Calculated properties

At the DFT-HSE06 level, Li2CaGe in P63mc shows a unit cell volume of 169.2 Å³ and a number of formula units Z of 2. According to DFT-r2SCAN, hexagonal Zr3CuGa5 in No. 189 has a cell volume (9 atoms) of 153.5 Å³. According to PET-OMat-S+D3(BJ) (machine-learned potential), orthorhombic In4PAs2Sb in No. 38 has a cell volume (32 atoms) of 939.8 Å³. At the DFT-PBE level, CsSrF3 in Pm-3m shows a conventional cell volume of 112.0 Å³ and a number of formula units Z of 1. According to DFT-PBEsol, tetragonal Rb2Te2Br in No. 139 has a cell volume V of 372.6 Å³ and a number of formula units Z of 2. At the MACE-MPA-0 (machine-learned potential) level, InSnPS6 in R3 shows a volume of the conventional unit cell (hexagonal axes, Z = 3) of 574.2 Å³. According to DFT-PBEsol, tetragonal W5Ge3 in No. 140 has a cell volume V (Z = 4) of 485.1 Å³. According to DFT-r2SCAN, tetragonal Nb2Pd in No. 129 has a volume of the unit cell of 102.0 Å³ and a number of formula units Z of 2. According to MACE-MPA-0 (machine-learned potential), monoclinic LiSbS2 in No. 15 has a unit cell volume (Z = 4) of 344.2 Å³ and a volume per atom of 21.51 Å³. According to r2SCAN+D3(BJ), trigonal Hf2TiS2Se4 in No. 156 has a unit-cell volume (Z = 1) of 208.7 Å³. At the DFT-HSE06 level, cubic CdRh2 in No. 227 shows a cell volume V of 385.7 Å³ and a number of atoms in the cell of 24. At the DFT-r2SCAN level, cubic AgIn2 in No. 225 shows a unit cell volume (12 atoms) of 289.9 Å³ and a volume per atom of 24.16 Å³. At the DFT-HSE06 level, Ag2Ge2Si2As5P in P1 shows a cell volume of 270.3 Å³ and a number of atoms in the cell of 12. According to DFT (LDA), 1T-platinum diselenide has a unit cell volume (Z = 1) of 58.40 Å³ and a volume per atom of 19.47 Å³. According to SevenNet-0 (machine-learned potential), LuYSc2O6 in P4/mmm has a unit-cell volume (Z = 1) of 128.9 Å³ and a volume per atom of 12.89 Å³. According to DFT-PBE, tetragonal InGaN2 in No. 122 has a volume of the conventional unit cell of 220.3 Å³ and a number of atoms in the cell of 16. According to DFT-PBEsol, orthorhombic NbTaW4 in No. 65 has a cell volume of 194.7 Å³ and a number of formula units Z of 2. According to PBE+D3(BJ), hexagonal AlBNP in No. 187 has a volume of the conventional unit cell of 56.35 Å³ and a number of atoms in the cell of 4. At the DFT-PBE level, tetragonal Pt2Cu2Al in No. 139 shows a unit cell volume (Z = 2) of 137.5 Å³. According to PET-OMAD-S (machine-learned potential), rock-salt hafnium nitride has a volume of the conventional unit cell of 90.95 Å³ and a number of atoms in the cell of 8. At the PBE+D3(BJ) level, monoclinic BiVAs2Cl2 in No. 6 shows a cell volume (6 atoms) of 142.2 Å³ and a volume per atom of 23.70 Å³. According to MACE-MPA-0 (machine-learned potential), Fe2Pd3Pt3 in Fmmm has a volume of the unit cell of 476.0 Å³ and a number of formula units Z of 4. At the DFT-r2SCAN level, triclinic LiAsP2O7 in No. 1 shows a conventional cell volume (Z = 1) of 131.7 Å³ and a volume per atom of 11.97 Å³. At the PET-MAD-S 1.6+D3(BJ) (machine-learned potential) level, trigonal AuScSSe in No. 156 shows a cell volume V (4 atoms) of 95.24 Å³. At the rev-vdW-DF2 level, monoclinic YInCl6 in No. 5 shows a unit cell volume (16 atoms) of 447.4 Å³. According to DFT-PBEsol, orthorhombic Ta3NbNi2 in No. 38 has a unit cell volume (12 atoms) of 181.5 Å³ and a volume per atom of 15.13 Å³. According to DFT-PBEsol, tetragonal SrCaTi2O6 in No. 121 has a volume of the conventional unit cell of 228.9 Å³ and a number of formula units Z of 2. At the PET-OMat-S (machine-learned potential) level, orthorhombic MgYZn2In in No. 22 shows a cell volume of 425.7 Å³ and a number of formula units Z of 4. At the DFT-PBEsol level, orthorhombic Al5Bi3Se3 in No. 25 shows a volume of the unit cell of 326.7 Å³, a number of formula units Z of 1 and a volume per atom of 29.70 Å³. According to r2SCAN+rVV10, orthorhombic Hg2TeSe in No. 31 has a conventional cell volume of 238.3 Å³ and a number of atoms in the cell of 8. At the DFT-PBEsol level, rhombohedral Ga5Al3As8 in No. 160 shows a volume of the unit cell (hexagonal axes, 48 atoms) of 1094 Å³. According to r2SCAN+rVV10, orthorhombic TaNbO5 in No. 26 has a cell volume of 171.6 Å³ and a number of atoms in the cell of 14.